Computed values

Compound; Symmetry; Theory; Remark; Result; measured
Na₂NiO₂; Cmc2₁; HSE06; -; computed least direct gap 4.05 eV; -
V₂O₃(OH); Pm; r2SCAN+U; -; computed least direct gap 0.46 eV; -
CaAc₂S₄; I-42d; HSE06; -; computed least direct gap 3.41 eV; -
FeSbO₄; Cmm2; r2SCAN+U; -; computed least direct gap 2.14 eV; -
K2Mn3S4; Ibam; PBE; -; computed least direct gap 1.26 eV; -
MnMoN2; Pbcm; r²SCAN; -; computed least direct gap 0.63 eV; -
KNaSmNbO5; P4/nmm; HSE06; 4f levels left out; computed least direct gap 4.97 eV; -
Hg3ZrSe2Cl6; P21/c; HSE06+D3; -; "computed least direct gap 4.08 eV; computed band gap with spin-orbit coupling 3.82 eV; density 5.55 g/cm³; energy above competing phases -31 meV/atom"; Hg3ZrSe2Cl6 (phase not stated): density = 5.42 g/cm³ (calculated from lattice parameters, X-ray density)
LiBeSb; F-43m; r²SCAN; -; computed least direct gap 2.27 eV; -
Cs₂HgNiCl₆; Fm-3m; r2SCAN+rVV10; -; computed least direct gap 0.91 eV; -
Ca₂ZnBiAs; Cmc2₁; r²SCAN; -; computed least direct gap 0.51 eV; -
Te3O5F2; P21; HSE06; -; "computed least direct gap 4.41 eV; computed band gap with spin-orbit coupling 4.25 eV"; -
CrF₃; I4₁32; r2SCAN+rVV10; -; computed least direct gap 3.25 eV; -
γ-NH₄Br; P4/nmm; HSE06; -; computed least direct gap 5.57 eV; -
AgHg₂GaTe₄; Pmn2₁; HSE06+D3; -; "computed least direct gap 0.79 eV; density 7.24 g/cm³; energy above competing phases 6 meV/atom"; -
Ba3ZrTi2O9; Cm; r²SCAN; -; computed least direct gap 2.93 eV; -